Calculated properties

With r²SCAN, we obtain for AgAu2Ba6Pd [No. 146] a bulk modulus of 19 GPa.
With r2SCAN+rVV10 with HSE06 band edges, we obtain for cubic HfPdSn(110) deposited on tetragonal CdZnTe2(100) [zincblende (110)] a valence offset (film less substrate) of 1.03 eV and a conduction offset (film less substrate) of 0.08 eV.
Calculations on La2Mn2O3Se2 [No. 139] with HSE yield a computed least direct gap of 3.04 eV.
With r²SCAN, we obtain for AlCa12Zn6 [No. 204] an absorption of a small sphere in water (400 to 700 nm) of 42 μm²/μm³ and an absorption of a small sphere in water (700 to 1350 nm) of 5.0 μm²/μm³.
With HSE06+SOC, we obtain for electron transport in Ga2MgO6Te [No. 15] a Seebeck coefficient at 900 K (doping 1e+18 per cm³) of -664 μV/K, a Seebeck coefficient at 900 K (doping 1e+19 per cm³) of -465 μV/K, a Seebeck coefficient at 900 K (doping 1e+20 per cm³) of -270 μV/K and a Seebeck coefficient at 900 K (doping 1e+21 per cm³) of -94 μV/K.
With GGA-PBEsol, we obtain for AuPt5 [No. 65] a reflectance at 589 nm of 72.86 %, a refractive index at 589 nm of 1.945, a refractive index at 193 nm of 1.527 and an extinction coefficient at 193 nm of 1.263.
Calculations on Hg2Se3Zn3 [No. 25] with r2SCAN+rVV10 yield an energy of formation of -0.56 eV per atom.
With r2SCAN with HSE06 band edges, we obtain for F_O in beta-MgMoO4 [No. 12] (8j position, fractional coordinates 0.14, 0.36, 0.61, at the defect's most favourable allowed chemical potentials) (remark: further charges may be stable) a formation energy with Fermi level at valence band top (charge +1) of -2.06 eV and a formation energy with Fermi level at valence band top (charge 0) of 1.45 eV.
With r2SCAN+rVV10, we obtain for Cl11Pb5Tl [No. 12] an energy of formation of -1.34 eV per atom.
With r2SCAN+rVV10, we obtain for BaIn6Pt [No. 123] a shear modulus of 28 GPa and a Young's modulus of 73 GPa.
With r²SCAN, we obtain for SrCaAl2 [Amm2] a shear modulus of 19.0 GPa, a Young's modulus of 47.6 GPa, a Poisson ratio of 0.25, a density of 2.40 g/cm³, a hydrostatic bulk modulus of 31.2 GPa and a universal anisotropy index of 1.6.
Calculations on Br6CdGeTl2 [No. 146] with r2SCAN+rVV10 yield a hole mass (in the ab plane) of 0.83 m_e and a hole mass (along c) of 0.92 m_e.
Calculations on Al4C6HfZr2 [No. 166] with HSEsol yield a density of states within about 0.4 eV of the Fermi level of 0.118 states/eV per atom.
Calculations on AsCdCl6Tl [No. 149] (constrained to the TlCdSbCl6 lattice) with GGA-PBEsol (remark: without LO-TO splitting) yield a top optical phonon of 246 cm⁻¹.
Calculations on Al2B2CrMo [No. 38] with r²SCAN yield a plasma frequency of 2.22 eV, a rms Fermi velocity of 2.86 ×10⁵ m/s, a resistivity times mean free path of 31.9 ×10⁻¹⁶ Ω m², a lowest plasma frequency of 1.18 eV, a highest plasma frequency of 2.87 eV and a resistivity times mean free path along best axis of 19.5 ×10⁻¹⁶ Ω m².
With r²SCAN, we obtain for a dilute Ga impurity in GeIn4La3 [No. 140] (remark: it replaces Ge) a heat of solution at saturation of 0.16 eV and a change of volume of 2.6 Å³ per solute atom.
Calculations on Mg5Te4S [P3m1] with r2SCAN and r2SCAN+rVV10 (remark: signs depend on the cell's orientation) yield an electrons' part of the Pockels coefficient (r33) of 0.98 pm/V, an electrons' part of the Pockels coefficient (r13) of -0.66 pm/V, an electrons' part of the Pockels coefficient (r51) of -0.65 pm/V and an electrons' part of the Pockels coefficient (r22) of 0.05 pm/V.
With r2SCAN+U, we obtain for NiO6PbSr3 [No. 167] a mean phonon frequency (Sr) of 143 cm-1, a mean phonon frequency (Pb) of 136 cm-1, a mean phonon frequency (Ni) of 236 cm-1 and a mean phonon frequency (O) of 357 cm-1.
Calculations on FeRuTa6 [No. 139] with r²SCAN yield a nearest neighbours (Ta–Fe) of 2.74 Å, a nearest neighbours (Ta–Ru) of 2.74 Å and a nearest neighbours (Ta–Ta) of 2.83 Å.
Calculations on PtCoO2 on Si(111) with r2SCAN with HSE06 band edges (remark: this method failed its lab check) yield an electron barrier of 0.05 eV and a hole barrier of 1.07 eV.
Calculations on C22H22N4NiO4 [No. 2] with r2SCAN+rVV10 yield a magnetisation of 0.045 T.
Calculations on Ca3OSn2Sr3 [No. 156] (superlattice, 1/1 stacking) with MACE-MPA-0 (machine-learned potential) yield an energy of formation of -1.03 eV per atom.
With r2SCAN+rVV10, we obtain for BS2Tl [No. 167] an energy above hull of 25 meV/atom, a cohesive energy of 4.23 eV/atom, a density of 4.84 g/cm³ and a formation energy with spin-orbit coupling of -0.493 eV/atom.
With r²SCAN, we obtain for LaTiPt2Cu [I-4m2] a states at Fermi level with spin-orbit coupling of 0.77 per eV per atom and a cohesive energy with spin-orbit coupling of 5.34 eV/atom.
With r²SCAN, we obtain for ZnGa2PbN4 [Pmm2] a lowest optical phonon at the zone centre (negative if imaginary) of 91.20 cm⁻¹, a mean lattice thermal conductivity at 300 K of 35.91 W/(m K) and a mean lattice thermal conductivity at 300 K with a single isotope of each element of 39.00 W/(m K).
With r2SCAN+SOC, we obtain for InAlS2 [C2/c] (remark: The undoped crystal's own electrons and holes change the coefficient by 10 μV/K or more up to 10¹⁸ per cm³ at 600 K and up to 10¹⁹ at 900 K, and the second set's often at heavier doping and lower temperature too. Those values hang on the gap, and on giving electrons and holes the same relaxation time. r2SCAN usually makes a gap too narrow. HSE06 gives these bands a gap of 0.92 eV) a undoped Seebeck coefficient with scattering by density of states (600 K) of -563 μV/K and a undoped Seebeck coefficient with scattering by density of states (900 K) of -380 μV/K.
Calculations on Mg6Rh5Sn [No. 71] with r²SCAN yield a states at the Fermi level per eV per atom of its element (Rh 4d) of 0.30, a states at the Fermi level per eV per atom of its element (Sn 5s) of 0.069 and a states at the Fermi level per eV per atom of its element (Sn 5p) of 0.42.
With r²SCAN, we obtain for Sc5Si3 [No. 193] a mean phonon frequency (Sc) of 198 cm-1 and a mean phonon frequency (Si) of 258 cm-1.
Calculations on a (100)-oriented surface of Cd2Pb2Se5Sn [No. 166] (10.7 Å thick film) with GGA-PBEsol yield a surface electron affinity of 4.34 eV.
With ensemble Monte Carlo (on r2SCAN's valleys corrected by HSE06), we obtain for ordered Mg0.5Cd0.5Te [No. 115] a fall of the electrons' velocity between the field of its maximum and twice that field of 23 %, a maximum drift velocity of electrons of 1.44 10⁷ cm/s, a field at which electrons reach 90% of their maximum velocity of 23 kV/cm, an electron mobility along the field by Monte Carlo of 610 cm²/(V s), a field at the electrons' peak velocity of 31 kV/cm and a mean energy of electrons at 100 kV/cm of 0.784 eV.
Calculations on ClCuHgSe [No. 55] with r²SCAN yield a mean phonon frequency (Cu) of 117 cm-1, a mean phonon frequency (Hg) of 68 cm-1, a mean phonon frequency (Se) of 168 cm-1 and a mean phonon frequency (Cl) of 136 cm-1.
With HSE, we obtain for SrNiZrS3 [Cmcm] a computed least direct gap of 0.31 eV, a computed band gap with spin-orbit coupling of 0.31 eV and a computed least direct gap with spin-orbit coupling of 0.31 eV.